| crystal | space group | theory | result |
|---|---|---|---|
| Ba3Sr2CaTe6 | C2/m | r2SCAN+rVV10 | highest phonon frequency 178 cm-1; highest longitudinal phonon frequency at gamma 178 cm-1; mean phonon frequency 93 cm-1; Debye temperature of the mean phonon frequency 179 K; widest phonon gap 0 cm-1; zero point energy 17.4 meV/atom |
| V2WRe2 | R-3m | r²SCAN | density of states within about 0.2 eV of the Fermi level 0.489 states/eV per atom |